First-principles data

[AMSET without the carriers' screening of phonons (r²SCAN's bands fitted to HSE06's, with spin-orbit coupling)] MoTeSe (P-3m1): share of polar phonons in the pure crystal's scattering of electrons at 900 K = 67 %, ratio of the best axis's peak power factor with electrons at 900 K by AMSET to the worst axis's at that doping = 1.9, peak power factor with electrons at 900 K by AMSET along the best axis = 85.3 μW/(cm K²), conductivity with 10¹⁹ electrons per cm³ at 900 K by AMSET = 47 S/cm, mobility with 10¹⁹ electrons per cm³ at 900 K by AMSET = 29 cm²/(V s)